DFT results

Formula & Symmetry & Method & Result \\
\hline
VCrCa$_2$O$_6$ & C2/m & r2SCAN & unit-cell volume 214.0 Å³; number of atoms in the cell 20 \\
ScInSiGeO7 & P1 & PBE & cell volume 139.1 Å³; number of atoms in the cell 11 \\
Ni$_4$CoFe$_5$ & P2/m & MACE-MPA-0 (machine-learned potential) & cell volume (Z = 1) 114.3 Å³ \\
Al$_2$MgHf & P4/mmm & PBEsol & unit cell volume 71.00 Å³; number of formula units Z 1 \\